compound & functional & remark & vibrational entropy at 300 K [k_B per atom] & energy of zero-point motion [meV/atom] \\
\hline
non-crystalline Si0.73Al0.27O0.61N0.84 & r2SCAN+rVV10 & a learned potential made the glass & 1.36 & 105 \\
amorphous Co66B34 & r2SCAN & a learned potential made the glass & 2.61 & 58.3 \\